Computed values

Within r2SCAN, YNiSi in I4$_{1}$md is found to have a width of the hyperbolic region of 0.00 eV and an average imaginary part of the interband relative permittivity (800–2500 nm) of 34.